First-principles data

When Pd<sub>2</sub>HfO<sub>5</sub> in P2/m, monoclinic is calculated with DFT-r2SCAN, the magnetic moment is 0.00 μB per formula unit. We ran DFT-r2SCAN on ScMgSn in Pnma, orthorhombic and found that its magnetic moment is 0.44 μB per formula unit. When Cu<sub>2</sub>GeTe<sub>3</sub> in Cc, monoclinic is calculated with r2SCAN+rVV10, the magnetic moment is 0.00 μB per formula unit. When BaSn<sub>2</sub>Cl<sub>6</sub> in P-31m, trigonal is calculated with r2SCAN+rVV10, the magnetic moment is 0.00 μB per formula unit. We ran DFT-r2SCAN on Hg<sub>2</sub>SnSiP<sub>4</sub> in I-4, tetragonal and found that its magnetic moment is 0.00 μB per formula unit. We ran r2SCAN+rVV10 on Co<sub>3</sub>CuGa<sub>4</sub> in Im-3m, cubic and found that its magnetic moment is 2.30 μB per formula unit. When LuRhO3 in Pnma is calculated with r2SCAN+rVV10, the magnetic moment is 0.00 μB per formula unit. We ran r2SCAN+U on GeW<sub>6</sub>O<sub>18</sub> in Amm2, orthorhombic and found that its magnetic moment is 0.00 μB per formula unit. When Ti<sub>2</sub>FeNiPt<sub>2</sub>Al<sub>2</sub> in P-4m2, tetragonal is calculated with DFT-r2SCAN, the magnetic moment is 0.00 μB per formula unit. We ran DFT-r2SCAN on TbTiSi in P4/nmm, tetragonal and found that its magnetic moment is 7.38 μB per formula unit. We ran DFT-r2SCAN on Cs<sub>2</sub>Hg in P-3m1, trigonal and found that its magnetic moment is 0.00 μB per formula unit. When MnNi7 in Fm-3m is calculated with WC, the magnetic moment is 7.66 μB per formula unit. When SmYSb in I4/mmm, tetragonal is calculated with DFT-r2SCAN (remark: 4f moments left out; the magnetic order is undecided), the magnetic moment is 1.31 μB per formula unit. When MgHf<sub>3</sub>Mo in C2/m, monoclinic is calculated with DFT-r2SCAN, the magnetic moment is 0.00 μB per formula unit. We ran DFT-PBEsol on Ti<sub>2</sub>FeCo in P4/mmm, tetragonal and found that its magnetic moment is 0.75 μB per formula unit. We ran DFT-PBEsol on CrPt<sub>5</sub> in Cm, monoclinic (remark: another spin order may be lower) and found that its magnetic moment is 2.07 μB per formula unit.